formula; space group; functional; result
Rb₂LiMoF₆; Fm-3m; PBEsol; cell volume per atom 14.3 Å³ per atom
VMoRh₆; P4/mmm; r2SCAN; "real dielectric function ε_1(633 nm) -6.2; imaginary relative permittivity (2nk) at 633 nm 68"